rock-salt indium monophosphide (InP) (Fm-3m) by DFT-r2SCAN → formation energy relative to the convex hull 277 meV/atom, cohesive energy per atom 2.99 eV per atom, electronic DOS g(E_F) 0.56 per eV per atom, band-structure Sommerfeld coefficient γ_band 2.66 mJ/(mol K²), crystallographic density D_x 5.84 g/cm3 [experimental value: InP (F-43m): cohesive energy = 3.36 eV per atom (atomisation enthalpy), density = 4.8 g/cm³ (given as specific gravity)]
Ca2Ni3Sn (R-3m) by DFT-r2SCAN → formation energy relative to the convex hull 136 meV/atom, cohesive energy per atom 3.81 eV per atom, electronic DOS g(E_F) 0.57 per eV per atom, band-structure Sommerfeld coefficient γ_band 8.10 mJ/(mol K²), crystallographic density D_x 5.90 g/cm3, formation energy per atom including spin-orbit coupling -0.247 eV per atom
Ca3Cu8Sn4 (P63mc) by DFT-r2SCAN → formation energy relative to the convex hull 5 meV/atom, cohesive energy per atom 3.67 eV per atom, electronic DOS g(E_F) 0.37 per eV per atom, band-structure Sommerfeld coefficient γ_band 13.1 mJ/(mol K²), crystallographic density D_x 6.67 g/cm3, formation energy per atom including spin-orbit coupling -0.309 eV per atom
Na2U2VS6 (C2/m) by DFT-r2SCAN → formation energy relative to the convex hull 50 meV/atom, cohesive energy per atom 4.87 eV per atom, electronic DOS g(E_F) 0.18 per eV per atom, band-structure Sommerfeld coefficient γ_band 4.6 mJ/(mol K²), crystallographic density D_x 4.90 g/cm3, formation energy per atom including spin-orbit coupling -1.645 eV per atom
TiAu2Zn2 (Cmcm) by DFT-r2SCAN → formation energy relative to the convex hull 40 meV/atom, cohesive energy per atom 3.19 eV per atom, electronic DOS g(E_F) 0.43 per eV per atom, band-structure Sommerfeld coefficient γ_band 5.10 mJ/(mol K²), crystallographic density D_x 12 g/cm3, formation energy per atom including spin-orbit coupling -0.320 eV per atom
CaSn2Bi2 (R-3m) by r2SCAN+rVV10 → formation energy relative to the convex hull 56 meV/atom, cohesive energy per atom 3.18 eV per atom, electronic DOS g(E_F) 0.07 per eV per atom, band-structure Sommerfeld coefficient γ_band 0.80 mJ/(mol K²), crystallographic density D_x 7.23 g/cm3, formation energy per atom including spin-orbit coupling -0.313 eV per atom
Gd2Co12P7 (P-6) by DFT-r2SCAN → formation energy relative to the convex hull 0.0 meV/atom, cohesive energy per atom 4.92 eV per atom, electronic DOS g(E_F) 0.33 per eV per atom, band-structure Sommerfeld coefficient γ_band 16.2 mJ/(mol K²), crystallographic density D_x 8.19 g/cm3
Nb3MoSeS7 (R3m) by r2SCAN+rVV10 → formation energy relative to the convex hull 15 meV/atom, cohesive energy per atom 5.34 eV per atom, electronic DOS g(E_F) 0.45 per eV per atom, band-structure Sommerfeld coefficient γ_band 12.8 mJ/(mol K²), crystallographic density D_x 4.80 g/cm3
RuPdGa2 (P4/mmm) by DFT-r2SCAN → formation energy relative to the convex hull 27 meV/atom, cohesive energy per atom 4.53 eV per atom, electronic DOS g(E_F) 0.33 per eV per atom, band-structure Sommerfeld coefficient γ_band 3.12 mJ/(mol K²), crystallographic density D_x 10.39 g/cm3
RhIr2Pt (R3m) by DFT-r2SCAN → formation energy relative to the convex hull 29 meV/atom, cohesive energy per atom 6.34 eV per atom, electronic DOS g(E_F) 1.15 per eV per atom, band-structure Sommerfeld coefficient γ_band 10.88 mJ/(mol K²), crystallographic density D_x 19.73 g/cm3, formation energy per atom including spin-orbit coupling 0.001 eV per atom
Sc3Cu2Zn7 (R-3m) by DFT-r2SCAN → formation energy relative to the convex hull 24 meV/atom, cohesive energy per atom 2.84 eV per atom, electronic DOS g(E_F) 0.60 per eV per atom, band-structure Sommerfeld coefficient γ_band 16.9 mJ/(mol K²), crystallographic density D_x 6.37 g/cm3
YMg6Ni6 (Immm) by DFT-r2SCAN → formation energy relative to the convex hull 82 meV/atom, cohesive energy per atom 3.38 eV per atom, electronic DOS g(E_F) 0.49 per eV per atom, band-structure Sommerfeld coefficient γ_band 15.1 mJ/(mol K²), crystallographic density D_x 4.92 g/cm3
Sr3Ag2In7 (R-3m) by DFT-r2SCAN → formation energy relative to the convex hull 58 meV/atom, cohesive energy per atom 2.75 eV per atom, electronic DOS g(E_F) 0.39 per eV per atom, band-structure Sommerfeld coefficient γ_band 11.0 mJ/(mol K²), crystallographic density D_x 6.63 g/cm3
AuGa (Pnma) by DFT-r2SCAN → formation energy relative to the convex hull 0.0 meV/atom, cohesive energy per atom 3.35 eV per atom, electronic DOS g(E_F) 0.24 per eV per atom, band-structure Sommerfeld coefficient γ_band 1.16 mJ/(mol K²), crystallographic density D_x 12.48 g/cm3, formation energy per atom including spin-orbit coupling -0.236 eV per atom
Y3BBi (Pm-3m) by r2SCAN+rVV10 → formation energy relative to the convex hull 69 meV/atom, cohesive energy per atom 4.98 eV per atom, electronic DOS g(E_F) 0.53 per eV per atom, band-structure Sommerfeld coefficient γ_band 6.25 mJ/(mol K²), crystallographic density D_x 6.38 g/cm3, formation energy per atom including spin-orbit coupling -0.579 eV per atom
VPd5Cu4 (Pmma) by DFT-r2SCAN → formation energy relative to the convex hull 23 meV/atom, cohesive energy per atom 4.23 eV per atom, electronic DOS g(E_F) 0.45 per eV per atom, band-structure Sommerfeld coefficient γ_band 10.7 mJ/(mol K²), crystallographic density D_x 10.3 g/cm3
Y3AuZn (Cmcm) by DFT-r2SCAN → formation energy relative to the convex hull 67 meV/atom, cohesive energy per atom 3.96 eV per atom, electronic DOS g(E_F) 0.66 per eV per atom, band-structure Sommerfeld coefficient γ_band 7.75 mJ/(mol K²), crystallographic density D_x 7.02 g/cm3, formation energy per atom including spin-orbit coupling -0.527 eV per atom
NiPt3 (Pmmn) by DFT-r2SCAN → formation energy relative to the convex hull 93 meV/atom, cohesive energy per atom 5.43 eV per atom, electronic DOS g(E_F) 1.15 per eV per atom, band-structure Sommerfeld coefficient γ_band 10.84 mJ/(mol K²), crystallographic density D_x 18.55 g/cm3, formation energy per atom including spin-orbit coupling -0.006 eV per atom
Au3Sn (I4/mmm) by DFT-r2SCAN → formation energy relative to the convex hull 76 meV/atom, cohesive energy per atom 3.37 eV per atom, electronic DOS g(E_F) 0.25 per eV per atom, band-structure Sommerfeld coefficient γ_band 2.36 mJ/(mol K²), crystallographic density D_x 15.5 g/cm3, formation energy per atom including spin-orbit coupling 0.022 eV per atom
Sc9MgIn2 (P4/mmm) by DFT-r2SCAN → formation energy relative to the convex hull 33 meV/atom, cohesive energy per atom 3.79 eV per atom, electronic DOS g(E_F) 0.78 per eV per atom, band-structure Sommerfeld coefficient γ_band 22.1 mJ/(mol K²), crystallographic density D_x 3.87 g/cm3
Pd6CuZn3 (P21/m) by DFT-r2SCAN → formation energy relative to the convex hull 33 meV/atom, cohesive energy per atom 3.71 eV per atom, electronic DOS g(E_F) 0.20 per eV per atom, band-structure Sommerfeld coefficient γ_band 4.6 mJ/(mol K²), crystallographic density D_x 10.63 g/cm3
La2Ag3In4Al (P-4m2) by DFT-r2SCAN → formation energy relative to the convex hull 27 meV/atom, cohesive energy per atom 3.39 eV per atom, electronic DOS g(E_F) 0.44 per eV per atom, band-structure Sommerfeld coefficient γ_band 10.4 mJ/(mol K²), crystallographic density D_x 7.44 g/cm3
BaPdZrTe3 (P21/m) by r2SCAN+rVV10 → formation energy relative to the convex hull 9 meV/atom, cohesive energy per atom 4.65 eV per atom, electronic DOS g(E_F) 0.12 per eV per atom, band-structure Sommerfeld coefficient γ_band 1.62 mJ/(mol K²), crystallographic density D_x 6.79 g/cm3, formation energy per atom including spin-orbit coupling -1.278 eV per atom
1T-niobium(IV) telluride (NbTe2) by r2SCAN+rVV10 → formation energy relative to the convex hull 33 meV/atom, cohesive energy per atom 4.44 eV per atom, electronic DOS g(E_F) 0.57 per eV per atom, band-structure Sommerfeld coefficient γ_band 4.05 mJ/(mol K²), crystallographic density D_x 7.09 g/cm3, formation energy per atom including spin-orbit coupling -0.509 eV per atom [experimental value: NbTe2 (C2/m): Sommerfeld coefficient = 3 mJ/(mol K²); NbTe2 (hexagonal): density = 7.6 g/cm³ (298 K)]
Y3Ru2Ge (P4/mmm) by DFT-r2SCAN → formation energy relative to the convex hull 101 meV/atom, cohesive energy per atom 5.29 eV per atom, electronic DOS g(E_F) 0.39 per eV per atom, band-structure Sommerfeld coefficient γ_band 5.46 mJ/(mol K²), crystallographic density D_x 7.30 g/cm3
Hf6Rh7Ga16 (Fm-3m) by DFT-r2SCAN → formation energy relative to the convex hull 46 meV/atom, cohesive energy per atom 4.85 eV per atom, electronic DOS g(E_F) 0.47 per eV per atom, band-structure Sommerfeld coefficient γ_band 31.9 mJ/(mol K²), crystallographic density D_x 10.51 g/cm3, formation energy per atom including spin-orbit coupling -0.647 eV per atom
LaMgAu2Zn2 (P-3m1) by DFT-r2SCAN → formation energy relative to the convex hull 0.0 meV/atom, cohesive energy per atom 3.18 eV per atom, electronic DOS g(E_F) 0.58 per eV per atom, band-structure Sommerfeld coefficient γ_band 8.28 mJ/(mol K²), crystallographic density D_x 9.30 g/cm3, formation energy per atom including spin-orbit coupling -0.628 eV per atom
BaSr2TcO6 (Pc) by DFT-r2SCAN → formation energy relative to the convex hull 19 meV/atom, cohesive energy per atom 5.46 eV per atom, electronic DOS g(E_F) 0.11 per eV per atom, band-structure Sommerfeld coefficient γ_band 2.6 mJ/(mol K²), crystallographic density D_x 5.56 g/cm3
La2MnAl3 (R-3m) by DFT-r2SCAN → formation energy relative to the convex hull 0.0 meV/atom, cohesive energy per atom 4.09 eV per atom, electronic DOS g(E_F) 0.56 per eV per atom, band-structure Sommerfeld coefficient γ_band 7.98 mJ/(mol K²), crystallographic density D_x 5.12 g/cm3
VNi14Zn (P4/mmm) by DFT-r2SCAN → formation energy relative to the convex hull 37 meV/atom, cohesive energy per atom 4.52 eV per atom, electronic DOS g(E_F) 1.01 per eV per atom, band-structure Sommerfeld coefficient γ_band 38.1 mJ/(mol K²), crystallographic density D_x 9.06 g/cm3
Sc2CrCo3 (P63/mmc) by DFT-r2SCAN → formation energy relative to the convex hull 114 meV/atom, cohesive energy per atom 4.41 eV per atom, electronic DOS g(E_F) 0.79 per eV per atom, band-structure Sommerfeld coefficient γ_band 11.22 mJ/(mol K²), crystallographic density D_x 6.09 g/cm3
Sc14ZrTi (Amm2) by DFT-r2SCAN → formation energy relative to the convex hull 25 meV/atom, cohesive energy per atom 4.15 eV per atom, electronic DOS g(E_F) 0.88 per eV per atom, band-structure Sommerfeld coefficient γ_band 33.3 mJ/(mol K²), crystallographic density D_x 3.28 g/cm3